DFT results

formula  symmetry  case  method  remark  result
ordered Hg0.4Cd0.4Zn0.2Te  I-4m2  -  r²SCAN + SOC  -  energy separation of the spin-split valence bands 0.00 meV; conduction band spin-splitting energy 0.00 meV; linear spin-splitting coefficient of the conduction band 0.09 eV Å
Pnma LaAsTe(101) on Fm-3m GeTe(100)  -  -  r²SCAN+rVV10 with HSE06 band edges  -  conduction band offset of LaAsTe with respect to GeTe 0.10 eV
Rh2TaTi5  I4/mmm  -  DFT (r2SCAN)  -  g(E_F) 0.78 per eV per atom
Am5AgS8  I-4  -  DFT (r2SCAN)  -  μ_Ag -0.06 μB
Mg3Pt4In  I4/mmm  -  DFT (r2SCAN)  metallic, and in good metals electrons carry most of the heat  B/G 2.06; longitudinal wave speed c_L 4.37 km/s; transverse wave speed c_T 2.37 km/s; mean acoustic wave velocity 2.65 km/s; Debye temperature 313 K; minimum lattice thermal conductivity κ_min 0.80 W/m·K
ordered Cd0.8Zn0.2Se  R3m  substitutional iron impurity at the zinc site  r²SCAN+rVV10 with HSE06 band edges  -  transition level ε(1+/0) measured from the VBM 0.62 eV; donor ionization energy (1+/0) 0.95 eV
TcAg2Cl6  R-3  -  r²SCAN+rVV10  -  ΔE to next VB (same spin) 0.00 eV
CoMn5P6O24  P1  -  r²SCAN+U  -  electron density-of-states effective mass 2.4 m0; CB effective density of states at 300 K 9.3e+19 per cm³; energy offset of the next same-spin conduction band 0.03 eV; energy separation to the opposite-spin conduction band minimum 0.35 eV; effective mass of a hole (m*_h) 4.1 m0; hole density-of-states effective mass 4.3 m0
SnAuNi2  Pmmn  -  DFT (r2SCAN)  -  interband part of Im ε(ω) at a photon energy of 0.5 eV 20; interband part of Im ε(ω) at a photon energy of 0.75 eV 9.1; interband part of Im ε(ω) at a photon energy of 1 eV 13; interband part of Im ε(ω) at a photon energy of 1.25 eV 13; interband part of Im ε(ω) at a photon energy of 1.5 eV 11; interband part of Im ε(ω) at a photon energy of 2 eV 11
zirconium(IV) sulfide (ZrS2)  P63mc  substitutional phosphorus impurity at the sulfur site, 2b site (1/3, 2/3, 0.38), under the growth conditions most favorable for the defect  r²SCAN+rVV10 with HSE06 band edges  -  midgap formation energy 1.79 eV
Zr(0001) (P63/mmc) on a BeTe(110) (F-43m) substrate  -  -  r²SCAN+rVV10  -  shortest film–substrate distance 2.55 Å; interface dipole potential step ΔV 0.398 eV
YNiHgGe2  I-4m2  +1.5% biaxial strain in the (001) plane  MACE-MPA-0 (machine-learned potential)  -  lowest zone-center optical phonon frequency (negative if imaginary) -52.05 cm⁻¹
CaAsSe3  P1  -  r²SCAN + SOC  -  energy separation of the spin-split valence bands 58 meV; conduction band spin-splitting energy 4 meV; linear spin-splitting coefficient of the conduction band 0.16 eV Å
ZnLa2Sr  P4/mmm  -  DFT (r2SCAN)  -  La 5d orbital occupancy per atom 2.6; normalized first moment of the occupied La 5d projected density of states about E_F -1.25 eV; La 4f orbital occupancy per atom 0.1; normalized first moment of the occupied La 4f projected density of states about E_F -0.87 eV; Zn 3d orbital occupancy per atom 9.9; normalized first moment of the occupied Zn 3d projected density of states about E_F -7.24 eV
CdS(110) (F-43m) on a Ba2CaWO6(112) (I4/m) substrate  -  -  r²SCAN+rVV10  -  work of separation per unit area 0.82 J/m2; shortest film–substrate distance 2.16 Å; interface dipole potential step ΔV 1.07 eV
Ag3Bi  Pmmn  on the lattice of Ag3Sb  hybrid DFT (HSE06)  -  lowest zone-center optical phonon frequency (negative if imaginary) 53.14 cm⁻¹
Nb2InF11  Ibam  -  DFT (r2SCAN)  -  electron density-of-states effective mass 6.2 m0; CB effective density of states at 300 K 3.9e+20 per cm³; gap to the next-higher conduction band 0.00 eV; effective mass of a hole (m*_h) 4.3 m0; hole density-of-states effective mass 4.9 m0; effective valence band density of states (300 K) 2.7e+20 per cm³
InZnAu4Sr  -  (100)-oriented slab, around 7 Å in thickness  HISS  -  workfunction 4.30 eV
V4CrCoO12  P1  -  r²SCAN+U  -  bulk modulus B_0 72 GPa
LiCs2PO4  Cmc21  T = 300 K  DFT (r2SCAN)  -  phonon frequency below which 50% of the heat is carried for a grain size of 100 nm 36 cm⁻¹; phonon frequency below which 90% of the heat is carried for a grain size of 100 nm 160 cm⁻¹
C18H16N2  P21/c  -  r²SCAN+rVV10  -  E_f -0.02 eV per atom
RuMn2CoN4  P1  -  DFT (r2SCAN)  -  g(E_F) 0.44 per eV per atom
Ba3In2OsO9  Immm  189Os Mössbauer spectrum  DFT (r2SCAN)  -  Os isomer shift relative to a ¹⁸⁹Ir source -0.77 mm/s
Ga7P4Sb3  R3m  -  DFT (r2SCAN)  -  E_f -0.31 eV per atom
VMg3O4  Cmmm  substitutional lithium impurity at the magnesium site (site 1 of 2), sublattice concentration 1/12  HISS  -  calculated ε(lowest unoccupied) − ε(highest occupied) 1.195 eV; total spin moment m_s of the cell 1 μB; largest on-site spin moment 2.393 μB
Sc6BiSe2S3  C2/m  -  DFT (r2SCAN)  -  Re(ε) at 633 nm -0.55; ε″(633 nm) 9.9
Sr2AmRuO6  P21/c  -  DFT (r2SCAN)  -  Sr 4d partial density of states at the Fermi level per eV per Sr atom 0.008; Am 6d partial density of states at the Fermi level per eV per Am atom 0.036; Am 5f partial density of states at the Fermi level per eV per Am atom 0.32; Ru 4d partial density of states at the Fermi level per eV per Ru atom 0.39; O 2p partial density of states at the Fermi level per eV per O atom 0.025
Si→Sb substitution at the Ti5Si3(0001)/Si(111) junction interface  -  1.95 × 10¹⁴ atoms per square centimeter  hybrid DFT (HSE06)  a lone dopant may differ; an idealized interface; the same calculation in r2SCAN failed its lab check  Schottky barrier height for electrons 0.42 eV; Φ_Bp 0.74 eV
CuNiNb  P6/mmm  -  DFT (r2SCAN)  -  Nb 4d orbital occupancy per atom 4.5; normalized first moment of the occupied Nb 4d projected density of states about E_F -2.39 eV; Ni 3d orbital occupancy per atom 8.8; normalized first moment of the occupied Ni 3d projected density of states about E_F -1.67 eV; Cu 3d orbital occupancy per atom 9.7; normalized first moment of the occupied Cu 3d projected density of states about E_F -3.26 eV
Al8N7As  Fmm2  -  hybrid DFT (HSE06)  doubtful: it includes the strain energy of another functional's geometry  E_f -1.24 eV per atom
GdNaGe38Se8S32  P1  -  DFT (r2SCAN)  -  E_f -0.31 eV per atom
InBa2SbP  P21/m  -  hybrid DFT (HSE06)  -  calculated bandgap energy 0.00 eV